DFT results

compound & symmetry & theory & result \\
\hline
La$_{2}$MgHf & P4/mmm & r²SCAN & cell volume (4 atoms) 119.0 Å³ \\
Na$_{4}$BrCl$_{3}$ & Pm$\bar{3}$m & PBE & cell volume (8 atoms) 192.8 Å³ \\
Mo$_{3}$WAu$_{8}$ & Imm2 & r²SCAN & cell volume 401.6 Å³; number of atoms in the cell 24 \\
Po$_{2}$Bi$_{2}$Se & C2/m & rev-vdW-DF2 & cell volume (10 atoms) 341.7 Å³ \\
Ti2NbAl9 & C2/m & PET-MAD-S 1.6 (machine-learned potential) & cell volume (Z = 2) 376.2 Å³ \\
Heusler Co$_{2}$MnSi & Fm$\bar{3}$m & PET-OMat-S (machine-learned potential) & cell volume (16 atoms) 178.6 Å³ \\
SrPd$_{3}$Sn & Imma & r²SCAN & cell volume (Z = 4) 455.2 Å³; volume per atom 22.76 Å³ \\
InTi$_{3}$N$_{2}$ & P6$_{3}$/mmc & r²SCAN & cell volume (12 atoms) 152.0 Å³ \\
Cd$_{2}$Mg$_{2}$SSe$_{3}$ & P3m1 & PBEsol & cell volume 210.3 Å³; number of formula units Z 1 \\
Y2Ag2In & I4/mmm & r²SCAN & cell volume 232.2 Å³; number of atoms in the cell 10 \\
La$_{2}$NiGaC & P4/mmm & PBEsol & cell volume (Z = 1) 102.8 Å³ \\
WRu$_{3}$O$_{8}$ & P2/m & PET-OMat-S (machine-learned potential) & cell volume (Z = 1) 132.3 Å³ \\
MgRu$_{2}$Sn$_{2}$ & P4/mbm & r²SCAN & cell volume 178.2 Å³; number of atoms in the cell 10 \\
Mo$_{2}$WAl$_{3}$O$_{12}$ & C2/m & SevenNet-l3i5 (machine-learned potential) & cell volume (Z = 2) 375.5 Å³ \\
PdPt$_{3}$GeSi$_{3}$ & R3m & PET-OMat-S (machine-learned potential) & cell volume (hexagonal axes, Z = 3) 373.1 Å³ \\
Ti$_{2}$CoCu & Pm & PBE & cell volume 55.24 Å³; number of formula units Z 1; volume per atom 13.81 Å³ \\